{"compound": "InMo3Te3 (indium molybdenum telluride)", "space_group": "P63/m", "method": "r2SCAN+rVV10", "elastic constant (C11) [GPa]": 49.9, "elastic constant (C12) [GPa]": 21.2, "elastic constant (C13) [GPa]": 26.6, "elastic constant (C33) [GPa]": 199, "elastic constant (C44) [GPa]": 28.5}
{"compound": "C28H24HgN2O2S2", "space_group": "P-1", "method": "r2SCAN+rVV10", "electrons per atom (filled shells, C 2p)": 2.8, "band centre from the valence band top (filled shells, C 2p) [eV]": -4.88, "electrons per atom (filled shells, O 2p)": 4.7, "band centre from the valence band top (filled shells, O 2p) [eV]": -3.47, "electrons per atom (filled shells, S 3p)": 4.4, "band centre from the valence band top (filled shells, S 3p) [eV]": -2.03}
{"compound": "Ru-Rh-Ga compound RuRh2Ga3", "space_group": "P-3m1", "system": "neutral Rh vacancy (VRh) (site 3 of 3), 36 atoms per supercell, pure elements as reference", "method": "r2SCAN+D3(BJ)", "remark": "doubtful: it includes the strain energy of another functional's geometry", "formation energy [eV]": 2.13}
{"compound": "Mo5O12F3", "space_group": "P1", "method": "r2SCAN+U", "volume [Å³ per atom]": 14.3}
{"compound": "Ti3Co5B2 (titanium cobalt boride)", "space_group": "P4/mbm", "system": "(310) facet, terminated by Ti over Ti and CoB", "method": "r²SCAN", "work function [eV]": 4.49}
{"compound": "CuHg2AlTe4 (copper mercury aluminum telluride)", "space_group": "I-4", "method": "r2SCAN+rVV10", "magnetic moment [μB per atom]": 0.00}
{"compound": "P-4m2 InGaSb2(100) [zincblende (110)] on F-43m CdTe(110)", "method": "r2SCAN+rVV10", "work of separation [J/m²]": 0.92, "shortest distance across [Å]": 2.71, "interface dipole [eV]": -0.04}
{"compound": "Ba2RhRuO6", "space_group": "C2/m", "method": "r²SCAN", "electrons per atom (filled shells, O 2p)": 5.1, "band centre from the Fermi level (filled shells, O 2p) [eV]": -3.56}
{"compound": "Mg4Te3Se", "space_group": "Pmm2", "method": "HSE06+D3", "formation energy [eV per atom]": -1.07}
{"compound": "Y-Ni-Zn compound YNiZn4", "space_group": "P-6m2", "system": "Cd dopant on a Zn site (CdZn) (6-fold site), substituted fraction x = 1/24", "method": "HSE06", "density of states within about 0.4 eV of the Fermi level [states/eV per atom]": 0.421}
{"compound": "Ba2Sc2O5 (barium scandium oxide)", "space_group": "P4/mmm", "method": "HSE06", "lattice constant a [Å]": 4.132, "lattice constant c [Å]": 8.231, "density [g/cm³]": 5.253, "mean distance to the nearest neighbour [Å]": 2.215, "shortest distance from Ba to its first shell of neighbours [Å]": 2.751, "longest distance from Ba to its first shell of neighbours [Å]": 3.091}
{"compound": "BiMgCo3O8 (bismuth magnesium cobalt oxide)", "space_group": "R-3m", "method": "r2SCAN+U", "rms displacement along one axis at 298 K (Bi) [Å]": 0.061, "rms displacement along one axis at 298 K (Mg) [Å]": 0.075, "rms displacement along one axis at 298 K (Co) [Å]": 0.053, "rms displacement along one axis at 298 K (O) [Å]": 0.067}
{"compound": "MgHf2O5 (magnesium hafnium oxide)", "space_group": "Cmcm", "system": "p-type carriers", "method": "r2SCAN + spin-orbit coupling", "Seebeck coefficient at 900 K (doping 1e+18 per cm³) [μV/K]": 779, "Seebeck coefficient at 900 K (doping 1e+19 per cm³) [μV/K]": 581, "Seebeck coefficient at 900 K (doping 1e+20 per cm³) [μV/K]": 384, "Seebeck coefficient at 900 K (doping 1e+21 per cm³) [μV/K]": 196}
{"compound": "HfNbP (hafnium niobium phosphide)", "space_group": "Pnma", "method": "r²SCAN", "states at the Fermi level per eV per atom of its element (Hf 5d)": 0.54, "states at the Fermi level per eV per atom of its element (Nb 4d)": 0.61, "states at the Fermi level per eV per atom of its element (P 3p)": 0.092}
{"compound": "HgZn3Se4", "space_group": "Pmn21", "method": "r2SCAN+rVV10", "magnetic moment [μB per atom]": 0.00}
{"compound": "RbAuF6 (rubidium gold fluoride)", "space_group": "R-3m", "method": "r²SCAN", "remark": "doubtful: two programs disagree under PBEsol", "mean distance from the Rb site to its 12 nearest neighbours [Å]": 3.003}
{"compound": "ZrVGe", "space_group": "P4/nmm", "method": "AM05", "density of states within about 0.4 eV of the Fermi level [states/eV per atom]": 0.519}
{"compound": "PbSi2C2", "space_group": "R3m", "method": "r2SCAN+rVV10", "density [g/cm³]": 6.306, "mean distance to the nearest neighbour [Å]": 1.970, "lattice constant a [Å]": 3.208, "lattice constant c [Å]": 50.94, "mean distance from the Pb site to its first shell of neighbours [Å]": 2.259}
{"compound": "TlHSe", "space_group": "P-1", "method": "rVV10", "lowest optical phonon at the zone centre (negative if imaginary) [cm⁻¹]": 23.75}
{"compound": "ZrTiTe4", "space_group": "P2/m", "system": "+2.4% biaxial strain in the (100) plane, other dimensions held", "method": "r2SCAN+D3(BJ)", "lowest optical phonon at the zone centre (negative if imaginary) [cm⁻¹]": 71.04}
{"compound": "Na4Cr2O8·3H2O", "space_group": "Fdd2", "method": "r2SCAN shifted to the HSE06 gap", "onset of direct absorption at 1 per μm [eV]": 4.50, "calculated onset above band gap [eV]": 0.00, "onset of direct absorption at 10 per μm [eV]": 4.54, "direct absorption at 589 nm [per μm]": 0.00, "efficiency of an ideal solar cell 0.5 μm thick by direct absorption [%]": 0.0}
{"compound": "amorphous silicon titanium oxide (Ti/(Si+Ti) = 0.07)", "method": "r2SCAN+rVV10", "remark": "a learned potential made the glass; the cells have voids", "harmonic heat capacity (100 K) [J/(g K)]": 0.260, "harmonic heat capacity (150 K) [J/(g K)]": 0.408, "harmonic heat capacity (200 K) [J/(g K)]": 0.532, "harmonic heat capacity (250 K) [J/(g K)]": 0.637, "harmonic heat capacity (300 K) [J/(g K)]": 0.726, "harmonic heat capacity (400 K) [J/(g K)]": 0.861}
{"compound": "Ag3AuSn", "space_group": "Cm", "method": "MACE-MPA-0 (machine-learned potential)", "bulk modulus [GPa]": 76}
{"compound": "thallous tungstate", "space_group": "Pnma", "method": "r2SCAN, without spin-orbit coupling, at 300 K", "density-of-states mass of the electrons [mₑ]": 1.94, "density-of-states mass of the holes [mₑ]": 5.58}
{"compound": "La3RuGe2 (lanthanum ruthenium germanide)", "space_group": "Pnma", "method": "r²SCAN", "resistivity times mean free path along worst axis [×10⁻¹⁶ Ω m²]": 150}
{"compound": "RbNa2HgF8", "space_group": "P-1", "method": "HSE06", "sizes of the largest moments within atomic spheres (Hg) [μB]": 0.61, "sizes of the largest moments within atomic spheres (F) [μB]": 0.48}
{"compound": "Sr3SeO6", "space_group": "P21/c", "system": "holes", "method": "HSE06 + spin-orbit coupling", "remark": "The holes are so heavy that they may hop rather than move in bands, which the calculation assumes", "Seebeck coefficient at 600 K (doping 1e+18 per cm³) [μV/K]": 857, "Seebeck coefficient at 600 K (doping 1e+19 per cm³) [μV/K]": 658, "Seebeck coefficient at 600 K (doping 1e+20 per cm³) [μV/K]": 460, "Seebeck coefficient at 600 K (doping 1e+21 per cm³) [μV/K]": 264}
{"compound": "TiAl3-type NbGa3", "method": "HSEsol", "calculated band gap [eV]": 0.00}
{"compound": "CuBe2GaTe4 (copper beryllium gallium telluride)", "space_group": "I-42m", "system": "conduction electrons", "method": "r2SCAN + spin-orbit coupling", "remark": "The undoped crystal's own electrons and holes change the coefficient by 10 μV/K or more up to 10¹⁸ per cm³ at 900 K, and the second set's often at heavier doping and lower temperature too. Those values hang on the gap, and on giving electrons and holes the same relaxation time. r2SCAN usually makes a gap too narrow. HSE06 gives these bands a gap of 1.37 eV", "Seebeck coefficient at 600 K (doping 1e+18 per cm³) [μV/K]": -457, "Seebeck coefficient at 600 K (doping 1e+19 per cm³) [μV/K]": -264, "Seebeck coefficient at 600 K (doping 1e+20 per cm³) [μV/K]": -107}
{"compound": "SrCu2GeS4", "space_group": "P3221", "method": "r²SCAN", "electron density of states mass [m_e]": 1.1, "effective density of conduction states at 300 K [per cm³]": 3e+19, "distance to the next conduction band [eV]": 0.32, "hole mass [m_e]": 1.1, "hole density of states mass [m_e]": 1.4, "effective density of valence states at 300 K [per cm³]": 4.2e+19}
{"compound": "Pd-Pt-Zn compound Pd5PtZn4", "space_group": "P4/mmm", "method": "r²SCAN", "interband ε2 (3 eV)": 10, "interband ε2 (5 eV)": 6.0}
{"compound": "CsSb2S4", "space_group": "P-1", "method": "r2SCAN+rVV10", "elastic constant (C44) [GPa]": 21.3, "elastic constant (C55) [GPa]": 13.9, "elastic constant (C66) [GPa]": 14.1, "elastic constant (C14) [GPa]": 2.1, "elastic constant (C15) [GPa]": 1.7, "elastic constant (C16) [GPa]": 8.4}